| Compound | Case | Method | Mean phonon energy ħω for electron capture at q = +3 [meV] | Classical barrier for electron capture by multiphonon emission at a center of charge +3 [eV] |
|---|---|---|---|---|
| zinc oxide | molybdenum at the zinc position | HSE | 80 | 0.08 |